Computed values

Compound  Space group  Method  Result
Bi2Sb4SeTe8  Cm, No. 8  PBE+D3(BJ)  cell volume V (Z = 2) 949.2 Å³
CdO3SnZn  P4mm, No. 99  r2SCAN+D3(BJ)  cell volume V (Z = 2) 186.6 Å³
AlGaNi2Sn  Cm, No. 8  r2SCAN meta-GGA  cell volume V 148.6 Å³; number of formula units Z 2
B2Co2Eu  I4/mmm, No. 139  r2SCAN meta-GGA  cell volume V (Z = 2) 128.2 Å³
N4Nb2Ni  P2/c, No. 13  r2SCAN meta-GGA  cell volume V 164.2 Å³; number of formula units Z 2
GeO7SiY2  P43, No. 78  r2SCAN meta-GGA  cell volume V (44 atoms) 555.2 Å³
BaCdSn2Te4  P2/m, No. 10  DFT (PBEsol)  cell volume V (8 atoms) 263.7 Å³; volume per atom 32.96 Å³
ordered CdS0.2Se0.8  C2/m, No. 12  PET-MAD-S 1.6 (machine-learned potential)  cell volume V (20 atoms) 447.5 Å³
CrNi6Sb  P4/mmm  r2SCAN meta-GGA  cell volume V (Z = 1) 94.16 Å³; volume per atom 11.77 Å³
CsErS2  R-3m, No. 166  PET-OMat-S (machine-learned potential)  cell volume V (hexagonal axes, 12 atoms) 346.3 Å³
NbO6OsRb2  P63mc, No. 186  r2SCAN meta-GGA  cell volume V (20 atoms) 290.2 Å³
NaCuO  I4/mmm  DFT (PBEsol)  cell volume V 358.1 Å³; number of formula units Z 8